DFT results

With HSE06, we obtain for CaTe$_2$O$_5$ in Pbcn a calculated E$_g$ (direct) of 3.90 eV, a calculated E$_{gap}$ with SO coupling of 3.86 eV and a calculated lowest direct energy gap with spin–orbit effects of 3.86 eV.
With r2SCAN+rVV10, we obtain for LaCuOSe(100) with a PtGe$_2$(110) overlayer (remark: this method failed a lab check: work of separation) an ideal work of separation (W$_{sep}$) of 0.968 J/m2.